Calculated properties

r²SCAN predicts that Sn2Te5 in R-3m has a theoretical density of 6.19 g cm⁻³, an energy relative to competing phases of 35 meV per atom, an atomization energy per atom of 2.67 eV/atom and a D(E<sub>F</sub>) of 0.13 per eV per atom.
r²SCAN predicts that LiHg<sub>10</sub>Zn<sub>6</sub>RuO<sub>18</sub> in #1 has a theoretical density of 8.09 g cm⁻³, an energy relative to competing phases of 138 meV per atom and an atomization energy per atom of 2.83 eV/atom.
HSE06 predicts that the calcium vanadium oxide CaV<sub>2</sub>O<sub>6</sub> in #162 has a theoretical density of 3.733 g cm⁻³, an average nearest-neighbor distance of 1.913 Å, a unit-cell edge length a of 4.910 Å, a unit-cell parameter c of 5.070 Å and a ⟨d⟩ from the Ca site to its 6 NNs of 2.395 Å.
r²SCAN predicts that Ta<sub>2</sub>SiC in #194 has a theoretical density of 12.17 g cm⁻³, an energy relative to competing phases of 68 meV per atom, an atomization energy per atom of 7.62 eV/atom and a D(E<sub>F</sub>) of 0.28 per eV per atom.
r²SCAN gives intermetallic SrAg<sub>2</sub>Al in #63 a theoretical density of 5.769 g cm⁻³, an average nearest-neighbor distance of 2.794 Å, a unit-cell edge length a of 4.351 Å, a b of 11.66 Å, a unit-cell parameter c of 7.496 Å and an average distance d<sub>avg</sub> from Sr to the 19 nearest atoms of 3.719 Å.
r²SCAN+U+rVV10 predicts that Ti<sub>3</sub>As<sub>2</sub>O<sub>9</sub> in #4 (no spin) has a theoretical density of 4.04 g cm⁻³.
r²SCAN gives Zr5AgIn2 in I4/mcm a theoretical density of 7.42 g cm⁻³, an energy relative to competing phases of 52 meV per atom, an atomization energy per atom of 4.76 eV/atom and a D(E<sub>F</sub>) of 0.64 per eV per atom.
r²SCAN+rVV10 gives the indium telluride InTe in #194 a theoretical density of 6.72 g cm⁻³, an atomization energy per atom of 2.95 eV/atom and a D(E<sub>F</sub>) of 0.309 per eV per atom. In the lab, InTe (I4/mcm) shows a density of 6.29 g/cm³ (298 K).
r²SCAN gives ordered In<sub>0.5</sub>Ga<sub>4.5</sub>Sn in #123 a theoretical density of 6.60 g cm⁻³.
r²SCAN predicts that TiSi<sub>2</sub>N<sub>4</sub> in #164 has a theoretical density of 3.64 g cm⁻³ and an atomization energy per atom of 6.06 eV/atom.
r²SCAN predicts that the potassium hafnium lead sulfide KHf<sub>2</sub>PbS<sub>6</sub> in #15 has a theoretical density of 5.193 g cm⁻³, an average nearest-neighbor distance of 2.580 Å, a unit-cell edge length a of 14.48 Å, a b of 11.12 Å, a unit-cell parameter c of 6.773 Å and a ∠(a, c) of the conventional cell of 111.1 degrees.
r²SCAN predicts that the potassium niobium oxide K<sub>2</sub>Nb<sub>5</sub>O<sub>9</sub> in #123 has a theoretical density of 5.52 g cm⁻³, an energy relative to competing phases of 12 meV per atom, an atomization energy per atom of 6.28 eV/atom and a D(E<sub>F</sub>) of 0.23 per eV per atom.
r²SCAN+rVV10 gives Ca3YTi4O12 in Im-3m a theoretical density of 4.32 g cm⁻³, an energy relative to competing phases of 107 meV per atom, an atomization energy per atom of 6.69 eV/atom and a D(E<sub>F</sub>) of 0.20 per eV per atom.
r²SCAN+rVV10 predicts that BiAl3O6 in R-3 has a theoretical density of 5.67 g cm⁻³, an energy relative to competing phases of 75 meV per atom and an atomization energy per atom of 5.89 eV/atom.
r²SCAN+rVV10 predicts that amorphous Sn71Ga29 oxide (remark: a learned potential made the glass) has a density (d) of 6.227 g cm⁻³, a Young's modulus of elasticity of 126.691 GPa, a mean number of nearest neighbours around a cation of 5.562, an average nearest-neighbor bond length of 2.031 Å and an energy of formation of -1.793 eV/atom.
r²SCAN+rVV10 predicts that (O<sub>2</sub>)<sub>6</sub>Al<sub>12</sub>(F<sub>2</sub>)F<sub>46</sub> in #2 has a theoretical density of 2.82 g cm⁻³, an energy relative to competing phases of 12 meV per atom and an atomization energy per atom of 4.32 eV/atom.
r²SCAN+rVV10 predicts that amorphous Ga89Sn11 oxide (remark: a learned potential made the glass) has a mass per unit volume of 5.48 g cm⁻³.
r²SCAN+rVV10 predicts that amorphous tantalum lanthanum zirconium hafnium oxide (Ta<sub>0.39</sub>La<sub>0.26</sub>Zr<sub>0.22</sub>Hf<sub>0.13</sub>O<sub>2.065</sub>) (remark: a learned potential made the glass) has a density (d) of 7.173 g cm⁻³, a Young's modulus of elasticity of 101.036 GPa, a mean number of nearest neighbours around a cation of 6.418, an average nearest-neighbor bond length of 2.182 Å and an energy of formation of -3.460 eV/atom.
r²SCAN predicts that amorphous Fe63B14Co13W10 (remark: a learned potential made the glass) has a mass per unit volume of 9.21 g cm⁻³.
r²SCAN gives Y2Ni3AuSn4 in P-4m2 a theoretical density of 8.52 g cm⁻³.
r²SCAN gives intermetallic Sr<sub>3</sub>Ir<sub>4</sub>Pb<sub>13</sub> in #223 a theoretical density of 11.65 g cm⁻³, an energy relative to competing phases of 8 meV per atom, an atomization energy per atom of 3.79 eV/atom and a D(E<sub>F</sub>) of 0.44 per eV per atom.
r²SCAN predicts that the chromium phosphide CrP in #62 has a theoretical density of 4.94 g cm⁻³, an atomization energy per atom of 4.01 eV/atom and a D(E<sub>F</sub>) of 0.209 per eV per atom. When it is measured, the density is 5.46 g/cm³ (MnP type, powder, direct density measurement).
r²SCAN+rVV10 gives Rb3OCl in Pnma a theoretical density of 3.59 g cm⁻³, an energy relative to competing phases of -4 meV per atom and an atomization energy per atom of 2.93 eV/atom.
r²SCAN predicts that the rubidium terbium sulfide RbTbS<sub>2</sub> in #166 has a theoretical density of 4.64 g cm⁻³ and an energy relative to competing phases of -198 meV per atom.